DFT results

SnGe2Sb (P-3m1)
functional: r2SCAN+rVV10
theoretical density: 6.20 g/cc
energy relative to competing phases: 39 meV/atom
cohesion energy: 3.56 eV/atom
D(EF): 0.22 per eV per atom

KTl2PuF6 (potassium thallium plutonium fluoride) (C2/m)
functional: DFT (r2SCAN)
magnetization: 0.28 T

Mg2Ag3Ge (magnesium silver germanide) (P6_3/mmc)
functional: DFT (r2SCAN)
density of states at the Fermi energy: 0.23 per eV per atom

Pt3Ir3GeSi2 (P-62m)
functional: r2SCAN+SOC
density of electronic states g(E) within roughly 0.2 eV on either side of the Fermi level: 0.653 states/eV per atom

intermetallic Cu4Au3Al (Immm)
functional: DFT (r2SCAN)
resistivity–mean free path product along the worst axis: 16.0 ×10⁻¹⁶ Ω m²

intermetallic YMgIr (P-62m)
functional: DFT (r2SCAN)
mean Bader atomic volume of yttrium: 15.8 Å³
mean Bader atomic volume of magnesium: 6.5 Å³
mean Bader atomic volume of iridium: 38.9 Å³

P4/mbm Ta3B2 (100)/P6_3/mmc LaSeF (10-10) junction
functional: r2SCAN+rVV10
shortest nearest-neighbour distance across the interface: 2.05 Å
interface dipole: 0.649 eV

AuAg2In (I-4m2)
functional: DFT (PBEsol)
minimum optical phonon frequency ω_min at the Γ point (imaginary modes negative): 81.48 cm^-1
phonon resistivity ρph perpendicular to c at T = 300 K: 6.087 uOhm cm
c-axis resistivity due to electron-phonon scattering at 300 K: 5.753 uOhm cm
λ: 0.342
conduction-electron mean free path at 300 K: 15.58 nm

Mg3ZnN (magnesium zinc nitride) (Pm-3m)
functional: DFT (r2SCAN)
K0: 79 GPa

intermetallic YMgSn (P-62m)
functional: DFT (r2SCAN)
magnetization: 0.13 T
spin polarisation at the Fermi level: -8 %

Fr2WF7 (C2/c)
functional: r2SCAN+U shifted to the HSE06 gap
refractive index in the long-wavelength limit: 1.62
high-frequency dielectric constant ε∞: 2.61
optical constant n at 589 nm: 1.64
birefringence in the long-wavelength limit: 0.030
refractive-index anisotropy at 589 nm: 0.031
direct absorption onset at α = 1 μm⁻¹: 5.61 eV

PtWTe4 (platinum tungsten telluride) (R-3m)
functional: r2SCAN+rVV10
average volume per atom: 27 Å³/atom

intermetallic Au2Ag (Pnma), neutral missing Au atom (site 2 of 2), 24-atom host supercell
functional: DFT (r2SCAN)
average outward movement of the atoms coordinating the defect site: -0.044 Å
largest displacement magnitude among host-lattice atoms: 0.113 Å

intermetallic LaNiCuSn2 (P4/nmm)
functional: DFT (r2SCAN)
lightness in the CIE L*a*b* color space: 72
CIELAB a*: 0.00
yellowness (b*): 3
metric chroma C*ab: 3

intermetallic Mg2CoGa (P6_3/mmc)
functional: DFT (r2SCAN)
Fermi-level DOS projected onto Co 3d orbitals (per eV per Co atom): 1.05
Fermi-level DOS projected onto Ga 4s orbitals (per eV per Ga atom): 0.033
Fermi-level DOS projected onto Ga 4p orbitals (per eV per Ga atom): 0.50

hafnium(IV) nitride (Hf3N4) (R-3m)
functional: WC
minimum optical phonon frequency ω_min at the Γ point (imaginary modes negative): 66.90 cm^-1